First-principles data

SCAN+rVV10 run on CaTl₂GeS₄ (I4̄2m, no. 121) finished: heat of formation = -0.94 eV atom⁻¹
GGA-PBEsol run on wolframite-type MgWO4 (P2/c), +2% biaxial strain in the (001) plane, other dimensions held finished: frequency of the lowest Γ-point optical mode (negative values denote imaginary frequencies) = 87.54 cm⁻¹